When interstitial Ca in Ba2CaBi2 (Cmc21) is calculated with r²SCAN+rVV10 with HSE06 band edges (remark: further charges may be stable), the trap level E_t − E_v (+2/+1) is 1.28 eV, the trap depth E_c − E_t (+2/+1) is 0.09 eV, the trap level E_t − E_v (+1/0) is 1.34 eV and the trap depth E_c − E_t (+1/0) is 0.02 eV. We ran hybrid DFT (HSE06) on a native O interstitial in monoclinic O5PdSe2 (C2/c, monoclinic) (remark: further charges may be stable) and found that its trap level E_t − E_v (-1/-2) is 1.32 eV and its trap depth E_c − E_t (-1/-2) is 1.54 eV. We ran DD-RSH-CAM on N on O's site in TmMoO4F (C2/m) (site 8j at 0.21 0.31 0.16) (remark: 4f levels left out) and found that its trap level E_t − E_v (+2/+1) is 2.72 eV, its trap depth E_c − E_t (+2/+1) is 4.60 eV, its trap level E_t − E_v (+1/0) is 3.12 eV, its trap depth E_c − E_t (+1/0) is 4.20 eV, its trap level E_t − E_v (0/-1) is 4.04 eV and its trap depth E_c − E_t (0/-1) is 3.28 eV. When an oxygen divacancy (Vac_O–Vac_O) in monoclinic GaInO4Zn (P2/m, monoclinic) (an ordered alloy) is calculated with PBE0 (remark: v_O–v_O(+4) may not be converged), the trap level E_t − E_v (+4/+2) is 2.21 eV. When a Cd vacancy defect in tetragonal AgCdCuSiTe4 (I-4, tetragonal) is calculated with r²SCAN+rVV10 with HSE06 band edges (remark: further charges may be stable), the trap level E_t − E_v (0/-1) is 0.04 eV, the trap depth E_c − E_t (0/-1) is 1.13 eV, the trap level E_t − E_v (-1/-2) is 0.15 eV and the trap depth E_c − E_t (-1/-2) is 1.01 eV. When a Mg vacancy defect in monoclinic Be2MgTe3 (Cc, monoclinic) is calculated with r²SCAN+rVV10 with HSE06 band edges (remark: further charges may be stable), the trap level E_t − E_v (-1/-2) is 1.28 eV and the trap depth E_c − E_t (-1/-2) is 1.48 eV. When a native O interstitial in melt-quenched amorphous O75W25 (mean over sites) is calculated with hybrid DFT (HSE06) (remark: this method failed its lab check; a learned potential made the glass), the trap level E_t − E_v (0/-2) is 2.06 eV, the trap depth E_c − E_t (0/-2) is 1.71 eV, the trap level E_t − E_v (+1/-2) is 2.06 eV and the trap depth E_c − E_t (+1/-2) is 1.71 eV. We ran hybrid DFT (HSE06) on a native F interstitial in tetragonal CaF6LiTm (P42nm, tetragonal) (remark: 4f levels left out) and found that its trap level E_t − E_v (+1/-1) is 1.09 eV and its trap depth E_c − E_t (+1/-1) is 8.16 eV.